[r2SCAN] Y2AlGe3 (Pnma): superconducting gap variation across the Fermi surface (r2SCAN, SOC-corrected where applicable) = 92 %, r2SCAN London penetration depth λ_L in the clean limit, including any SOC correction = 90 nm, clean-limit coherence length (r2SCAN, with any SOC correction) = 98 nm, λ⟨ω²⟩ (r2SCAN, with any SOC correction) = 158 meV², ω_ln = 10.7 meV